Calculated properties

GAM run on Al₃Zn₃Zr₂ in Pmmm finished: formation energy = -0.4 eV per atom
HSE06 run on LiNbSe₃ in R3̄ finished: theoretical band gap = 1.2 eV
r2SCAN+rVV10 run on InAs(100)/SrS₂(001) interface finished: work of separation = 1.86 J/m², shortest distance across = 2.31 Å, interface dipole = -0.22 eV
r2SCAN+U run on F₈In₂MoRb in C2/m finished: energy above hull = 97 meV/atom, density = 4.54 g/cm³
r2SCAN+rVV10 run on As₂BiLa₄Se in P2/m finished: electrons per atom (filled shells, La 5d) = 2.0, electrons per atom (filled shells, La 4f) = 0.2, band centre from the Fermi level (filled shells, La 4f) = -2.05 eV, electrons per atom (filled shells, Bi 6s) = 1.5, band centre from the Fermi level (filled shells, Bi 6s) = -10.65 eV, electrons per atom (filled shells, Bi 6p) = 3.6
PBEsol+DMFT run on Ba₄CrCuF₁₂ in C2/m finished: largest lasting moment of a d shell in the paramagnet = 2.928 μB, largest instantaneous moment of a d shell = 3.004 μB
r2SCAN run on BiCu₂O₄ in I4₁/a, (110) slab, a half layer of Bi termination above O, from the bulk band edges finished: surface ionization energy = 5.3 eV
HSE06 run on Ag₂CuSbSe₄ in I4̄2m (remark: doubtful: it includes the strain energy of another functional's geometry) finished: formation energy = -0.2 eV per atom
r2SCAN run on Cu₂GeSe₄Sr in I222 finished: energy above hull = 58 meV/atom, cohesive energy = 3.71 eV/atom, density = 5.18 g/cm³; vs expt.: Cu2GeSe4Sr (orthorhombic, Ama2): density = 5.279 g/cm³ (single crystal, from X-ray cell)
r2SCAN with HSE06 band edges run on InMg₂N₄P in Pmn2₁, magnesium antisite on the indium site (Mg_In) (remark: further charges may be stable) finished: unpaired electrons (charge 0) = 1, unpaired electrons (charge -1) = 0.00
r2SCAN run on O₆PdRhTe in P3̄1c finished: largest spin moment within a sphere = 0.70 μB, best other order less best altermagnet = -58 meV per magnetic atom
r2SCAN run on AuBi₂O₈Pu in P1̄ finished: hole mass (at 23° from b) = 1.1 m_e, hole mass (at 15° from [1−1−1]) = 1.6 m_e, hole mass (at 23° from the normal to the bc plane) = 3.8 m_e
r2SCAN+U run on LiMnO₄V in Cmcm finished: mean on site force constant (Li) = 61 N/m, mean on site force constant (Mn) = 129 N/m, mean on site force constant (V) = 783 N/m, mean on site force constant (O) = 228 N/m
r2SCAN run on Mg₂Ti₃ in R3̄m finished: magnetic moment = 0.4 μB per atom
r2SCAN + spin-orbit coupling run on tetragonal ErLiO₂, conduction electrons finished: Seebeck coefficient at 300 K (doping 1e+18 per cm³) = -396 μV/K, Seebeck coefficient at 300 K (doping 1e+19 per cm³) = -206 μV/K, Seebeck coefficient at 300 K (doping 1e+20 per cm³) = -65 μV/K
r2SCAN run on F₂O₃Sr₂Ti in P4/nmm finished: strongest infrared line = 311 cm-1, strongest infrared line's intensity = 3189 km/mol, total infrared intensity = 6295 km/mol, highest polar longitudinal frequency = 893 cm-1
r2SCAN run on double perovskite Ca₂MgO₆Te, at 300 kelvin finished: cubic forces at classical thermal displacements percent of harmonic = 14, four phonon percent of heat carrying phonons scattering = 9, tunnelling percent of conductivity = 7
r2SCAN+rVV10 with HSE06 band edges run on Li₂O(111) covered by CoF₂(101) finished: valence offset (film less substrate) = -0.49 eV, conduction offset (film less substrate) = -2.19 eV
r2SCAN run on Rh4In3Al in P4/mmm finished: density = 10.39 g/cm³, energy above competing phases = 16 meV/atom, cohesive energy = 4.73 eV/atom, states at Fermi level = 0.28 per eV per atom
r2SCAN run on MnCmO₃ in Pnma finished: density = 9.79 g/cm³, energy above competing phases = -55 meV/atom, cohesive energy = 5.99 eV/atom
r2SCAN run on Sr2YPtO6 in Fm-3m finished: permittivity at 633 nm (ε1) = 3.7, permittivity at 633 nm (ε2) = 1.3
r2SCAN run on PtRh₄Ti₅ in P4/mmm finished: volume = 15 Å³ per atom
r2SCAN run on Mn3Au in Fm-3m finished: formation energy = -0.2 eV per atom
r2SCAN+U run on CuGaCrO4 in C2221 finished: magnetic moment = 0.0 μB per atom